tetragonal AgCd2InSe4 in No. 121, V_In, at the allowed chemical potentials that minimize its formation energy
functional: r²SCAN+rVV10 with HSE06 band edges
remark: further charges may be stable
formation energy with Fermi level at valence band top (charge -3): 5.24 eV